Calculated properties

* AgVF6 (space group C2/m), holes: HSE06 + spin-orbit coupling Seebeck coefficient at 900 K (doping 1e+18 per cm³) 844 μV/K, Seebeck coefficient at 900 K (doping 1e+19 per cm³) 645 μV/K, Seebeck coefficient at 900 K (doping 1e+20 per cm³) 447 μV/K, Seebeck coefficient at 900 K (doping 1e+21 per cm³) 252 μV/K
* GeTa<sub>2</sub>O<sub>6</sub> (space group Cc), fluorine substituting for oxygen, 4a (0.42, 0.42, 0.08), allowed μ<sub>i</sub> giving the lowest defect ΔH<sub>f</sub>: r2SCAN with HSE06 band edges (remark: further charges may be stable) formation energy with Fermi level in mid gap 0.42 eV